1. In2O3 (indium sesquioxide) [C2/m, monoclinic]: r²SCAN cell volume 265.4 Å³, number of formula units Z 4, volume per atom 13.27 Å³
2. Li4MnTaO6 [C2, monoclinic]: r2SCAN+U unit-cell volume 221.3 Å³, number of formula units Z 2
3. InBiSe2 [R3m]: PET-OMat-S (machine-learned potential) cell volume (hexagonal axes) 363.8 Å³, number of atoms in the cell 12
4. Ga2Al2B3As7 [R3m, rhombohedral]: PBEsol unit cell volume (hexagonal axes) 786.8 Å³, number of formula units Z 3, volume per atom 18.73 Å³
5. ZrTaTi2Si4 [Pmmm]: r²SCAN volume of the conventional unit cell 125.5 Å³, number of formula units Z 1
6. ScRhCoSi2 [C2, monoclinic]: r²SCAN volume of the unit cell 433.6 Å³, number of formula units Z 6
7. FeVO3 [C2, monoclinic]: r2SCAN+U cell volume V 203.4 Å³, number of atoms in the cell 20, volume per atom 10.17 Å³
8. MgZrPd2 [I4mm, tetragonal]: MACE-MPA-0 (machine-learned potential) conventional cell volume (Z = 8) 568.9 Å³, volume per atom 17.78 Å³